HSE06 predicts that the (100) surface of W4Mo (I4/m) (7.0 Å film) has a theoretical band gap of 0.00 eV.

HSE06 gives tetragonal Pd6FeMg (P4/mmm, #123) ((001) biaxial strain, ε = +2%) a magnetic moment of 0.60 μB/atom.

PBEsol+DMFT at 600 K with a fixed double counting gives orthorhombic CoSc3P2 (Pnma, #62) a magnetic ions' share of the states at the poorer edge of the gap by DMFT, taken as 0 if there is no gap or a wide band sets it of 0.00 %.

r²SCAN+rVV10 with HSE06 band edges gives SnO2(110)/MgGeP2(110) a valence offset (film less substrate) of -2.30 eV and a conduction offset (film less substrate) of -1.53 eV.

r²SCAN+rVV10 gives Sr2ZnSbAs (Cmc21) (remark: without LO-TO splitting) a highest zone-center phonon of 182 cm-1.

r2SCAN predicts that Sc2Zr5O13 (R3) has a hole mass (in the ab plane) of 8.0 m_e and a hole mass (along c) of 2.8 m_e.

r2SCAN gives tetragonal AgTiZrHf (P4mm, #99) a reflectance (450 nm) of 57 %, a reflectance (550 nm) of 64 %, a reflectance (633 nm) of 67 % and a reflectance (650 nm) of 67 %.

r2SCAN predicts that orthorhombic TcCsO4 (Pnma, #62) has a mean phonon frequency (Cs) of 56 cm-1, a mean phonon frequency (Tc) of 288 cm-1 and a mean phonon frequency (O) of 417 cm-1.

HSE06 predicts that triclinic FeS2O6 (P-1, #2) has a theoretical band gap of 3.81 eV.

HSE06 gives monoclinic HgAgI (Pm, #6) a theoretical band gap of 0.96 eV.

r²SCAN with HSE06 band edges gives C on P's site in Ag3P11 (Cm) (site 4b at 0.33 0.28 0.27, in the growth that favours it most) a formation energy with Fermi level in mid gap of 1.42 eV.

r²SCAN+D3(BJ) predicts that triclinic C17H15NO4 (P1, #1) ((001) biaxial strain, ε = +1%) has an electron effective mass of 4.24 m_e.

r2SCAN predicts that hexagonal Pb3Sc5 (P63/mcm, #193) has an interband ε2 (0.5 eV) of 23, an interband ε2 (0.75 eV) of 18, an interband ε2 (1 eV) of 19, an interband ε2 (1.25 eV) of 22, an interband ε2 (1.5 eV) of 27 and an interband ε2 (2 eV) of 20.

r2SCAN gives tetragonal CdLiPS4 (I-4, #82) a hole mass (in the ab plane) of 1.2 m_e and a hole mass (along c) of 1.4 m_e.

SevenNet-0 (machine-learned potential) predicts that Ba2ScBiO6 (R-3) (+2% biaxial strain in the (0001) plane) has a lowest optical phonon at the zone centre (negative if imaginary) of 48.76 cm⁻¹.

r2SCAN predicts that orthorhombic Zn6La (Pnma, #62) has a theoretical band gap of 0.00 eV.